Simulation summary

Compound; Space group; Functional; DOS at EF [per eV per atom]
AgSn3Se4; #65; r²SCAN+rVV10; 0.41
CaAuGa; P-6m2; DFT-r2SCAN; 0.42
PtCuAu14; #38; DFT-r2SCAN; 0.36
LaPdSb3; #57; r²SCAN+rVV10; 0.24
HoTe3; Cmcm; r²SCAN+rVV10; 0.20
Ta3B2P; P63/mmc; DFT-r2SCAN; 0.19
olivine-type Yb2ZnS4; -; DFT-r2SCAN; 0.30
La4Ag3Zn2; #164; DFT-r2SCAN; 0.76
SrCaCu4Ge2; #187; DFT-r2SCAN; 0.30
SnTeSe; #62; r²SCAN+rVV10; 0.12
NiPdSe4; P2/m; r²SCAN+rVV10; 0.43
Au4Ga2Sn5; #12; DFT-r2SCAN; 0.40